First-principles data

According to HSE, BeMnAlBO6 (P21/c, monoclinic) has a highest magnetic moment on any atom of 2.51 μB, a magnetization of 0.00 T and a min(E_non-FM) − E_FM of -2 meV per magnetic atom.
According to r²SCAN+rVV10, ordered CdTe0.2S0.8 (I-4m2, tetragonal) has a B/G ratio of 3.86, a longitudinal speed of sound of 3.92 km/s, a shear wave velocity of 1.72 km/s, an average elastic wave velocity v_m of 1.94 km/s, a Θ_D of 193 K and a minimum lattice contribution to the thermal conductivity of 0.46 W m⁻¹ K⁻¹.
According to RPA@PBEsol, FeAu (Pm-3m) (remark: not the ground state; doubtful: it includes the strain energy of another functional's geometry) has a formation enthalpy of 0.1 eV/atom.
At the HSE level, Cu7Si (Fm-3m) (+1% uniaxial strain along [110]) shows a mean density of states in a window of roughly ±0.2 eV centred on E_F of 0.225 states/eV per atom, a strain energy per atom of 0.587 meV per atom and a longitudinal stress in uniaxial tension (+) or compression (−) of 1.514 GPa.
According to r²SCAN, AgGaSe2O8 (C2/m, monoclinic) (+1.2% axial strain in the [001] direction) has a calculated band gap E_g of 1.7 eV.
At the r²SCAN level, Ba5PuN4H2 (Amm2, orthorhombic) shows an absolute local spin moment on Pu including SOC of 3.26 μB and a spin contribution to the total magnetic moment with SOC of 3.86 μB per formula unit.
At the HSE12 level, ordered Cs0.5K0.5Br (R-3m, rhombohedral) (under 2 GPa) shows a lowest Γ-point phonon frequency excluding acoustic modes (imaginary reported as negative) of 71.92 1/cm.
At the r²SCAN level, Y2AuZn3Al4 (P-4m2, tetragonal) shows a mean Y Bader volume of 16.8 Å3, a mean Au Bader volume of 30.0 Å3, a mean Zn Bader volume of 23.9 Å3 and a mean Al Bader volume of 12.5 Å3.
At the r²SCAN level, V2PtN (R-3m) (remark: The state that began with all its spins parallel has lost its moments, and lies 5.4 meV per spin above this order in r2SCAN, which is far less than parallel spins do in the model. So its spins don't follow the model, and none of these values can be relied on) shows a mean-field critical temperature of 243 K and a bandwidth of the spin-wave dispersion of 186 meV.
At the HSE level, C10H22N4S2 (P21/c, monoclinic) shows a calculated min. direct gap of 5.92 eV and a calculated E_gap with SO coupling of 5.92 eV.
According to TM, VB4 (Immm, orthorhombic) (remark: doubtful: it includes the strain energy of another functional's geometry) has a formation enthalpy of -0.3 eV/atom.
At the r²SCAN+rVV10 shifted to the HSE06 gap level, C18H15ClN2O2 (P-1, triclinic) shows a principal refractive index at 589 nm (48° from b) of 1.66, a principal refractive index at 589 nm (43° from b) of 1.88 and a RI at 589 nm (52° from the c axis) of 1.98.
According to LDA, ordered Ga0.75Al0.25Sb0.25As0.75 (Pm, monoclinic) has a V/N of 24 Å³ per atom.
According to r²SCAN+rVV10, LaGaO3 (120) with a Rh (111) overlayer has a separation between the metal and substrate slabs of 1.87 Å.
At the r²SCAN level, the YHf2 (30-31) surface (P6/mmm, hexagonal) shows a work function φ of 3.2 eV.
At the vdW-DF-cx level, Nb2CSe2 (R-3m, rhombohedral) shows a mean density of states in a window of roughly ±0.2 eV centred on E_F of 0.227 states/eV per atom.
According to r²SCAN+U, BaCo(AsO4)2 (R-3, rhombohedral) has a closest As–O contact distance of 1.67 Å, a closest Co–O contact distance of 1.86 Å and a closest Ba–O contact distance of 2.87 Å.
According to r²SCAN, Cu2GaAlS4 (I-42m) has a closest Al–S contact distance of 2.28 Å, a closest Cu–S contact distance of 2.29 Å and a closest Ga–S contact distance of 2.30 Å.
At the HSE level, a P_Al center in amorphous La0.2Al0.2O0.6 (remark: this method failed its lab check; a learned potential made the glass; the carrier often lies away from the defect) shows a std. dev. of the +2/+1 charge transition level (above VBM, over sites) of 0.21 eV and a std. dev. of the +1/0 charge transition level (above VBM, over sites) of 0.63 eV.
At the GGA-PBEsol level, Ta2MoLi (P4/mmm, tetragonal) shows a resistivity ρ at 300 K of 22 μΩ·cm.
At the r²SCAN level, SrCa2F7 (C2/m, monoclinic) shows an electric field gradient V_zz at Sr of -0.42 ×10²¹ V/m², a (V_xx − V_yy)/V_zz at the Sr site of 0.12, a modulus of the strontium nuclear quadrupole coupling e²Qq/h of 3.11 MHz, a maximum strontium nuclear quadrupole resonance (NQR) frequency of 0.517 MHz, an electric field gradient V_zz at Ca of 1.08 ×10²¹ V/m² and a (V_xx − V_yy)/V_zz at the Ca site of 0.09.
At the r²SCAN and HSE06 level, K2Cu3Ge5O14 (P-1, triclinic) shows an ε(0) of 8.
According to r²SCAN+rVV10, amorphous ZnO-doped SiO2 (5 mol% ZnO) (remark: a learned potential made the glass) has a density of 2.314 g/cm3, a Young's modulus (Y) of 62.776 GPa, a mean cation coordination number of 3.961, a bond length (mean) of 1.629 Å and an energy of formation from the elements of -2.907 eV/atom.
According to PET-OMat-S (machine-learned potential), MnPtAu2 (P4/mmm, tetragonal) (remark: not the ground state) has an elastic stiffness constant C44 of 71.01 GPa, a VRH Poisson's ratio of 0.359, a polycrystalline longitudinal elastic wave velocity v_l of 3.616 km/s, a shear sound speed (polycrystalline) of 1.695 km/s and a θ_D^el of 223.3 K.